First-principles data

With r2SCAN+D3(BJ), we obtain for V₂Pt₃S₃Se₇ in Cm an average spacing between neighboring layers of 5.740 angstrom.